Simulation summary

HSE06 with spin–orbit coupling run on Ag2PdO2 (space group Immm), electrons finished: absolute Seebeck coefficient S(T = 900 K) at doping level N = 1e+18 cm⁻³ = -554 μV K⁻¹, absolute Seebeck coefficient S(T = 900 K) at doping level N = 1e+19 cm⁻³ = -379 μV K⁻¹, absolute Seebeck coefficient S(T = 900 K) at doping level N = 1e+20 cm⁻³ = -198 μV K⁻¹, absolute Seebeck coefficient S(T = 900 K) at doping level N = 1e+21 cm⁻³ = -93 μV K⁻¹
r²SCAN run on Ag2Ga5 (space group R-3m) finished: volume per atom = 18 Å³/atom
r²SCAN run on Y2PdPt4Ga3 (space group P-4m2) finished: nearest-neighbour Pt–Ga distance = 2.43 angstrom, nearest-neighbour Pd–Pt distance = 2.68 angstrom, nearest-neighbour Y–Pt distance = 3.01 angstrom
PBEsol run on Nb4Au3 (space group P6/mmm) finished: min. optical phonon freq. at Γ (imag. as negative) = 34.27 cm^-1
r2SCAN+rVV10 run on a-Si5C95 (at.%, 3.450 g/cc) (remark: a learned potential made the glass; the glass is under strong stress; this method failed its lab check; its conductivities tend to be low) finished: thermal conductivity at room temperature from Allen-Feldman theory = 2.22 W/m·K, Dth at room temperature = 1.08 mm²/s
r2SCAN with HSE06 band edges run on LaCu2/AlGaN2(0001) contact (remark: this method failed its lab check) finished: n-SBH = 1.52 eV, p-SBH = 2.66 eV
r²SCAN run on KCoTaS3 (space group P21/m) finished: nearest-neighbour Co–S distance = 2.24 angstrom, nearest-neighbour Ta–S distance = 2.39 angstrom, nearest-neighbour K–S distance = 3.12 angstrom
HSE06 run on DyAsS (space group Pnma) finished: intrinsic carrier concentration at room temperature = 2.9e+18 per cm³, intrinsic carrier concentration at 600 K = 1.1e+19 per cm³, intrinsic carrier concentration at 900 K = 2.2e+19 per cm³
r²SCAN run on Ba2Sr6Ir (space group Fm-3m) finished: magnetic moment = 0.1 Bohr magnetons per atom
r²SCAN run on PbZrO3 (space group Cm) finished: mean on-site force constant Φii of Pb = 95 N/m, mean on-site force constant Φii of Zr = 328 N/m, mean on-site force constant Φii of O = 156 N/m
MACE-MPA-0 (machine-learned potential) run on Sc6N3SO2 (space group C2/m) finished: volume per atom = 12 Å³/atom
r2SCAN+U shifted to the HSE06 gap run on Mn2ZrF8 (space group C2/m) finished: direct-transition absorption onset at α = 1 × 10⁴ cm⁻¹ = 5.64 eV, calculated offset of the absorption onset above the band gap = 0.08 eV, direct-transition absorption onset at α = 10 × 10⁴ cm⁻¹ = 7.04 eV, direct contribution to the absorption coefficient at 589 nm = 0.00 per μm, theoretical maximum power conversion efficiency of a 0.5 μm thick solar cell from direct absorption = 0.0 %
r²SCAN run on SmSF (space group P4/nmm) finished: single-axis rms displacement u_rms (Sm, 298 K) = 0.069 angstrom, single-axis rms displacement u_rms (S, 298 K) = 0.075 angstrom, single-axis rms displacement u_rms (F, 298 K) = 0.088 angstrom
r2SCAN+D3 run on a-As17Sb23Se60 (remark: a learned potential made the glass; the network and its density may be an artifact of the potential) finished: formation energy per atom = -0.111 eV per atom
r²SCAN run on SrAg2SnGe (space group Imm2) finished: E_form = -0.3 eV per atom
strained cells' stresses (r2SCAN) run on Zn2TeSe (space group R3m) finished: longitudinal modulus M passed to AMSET = 92 GPa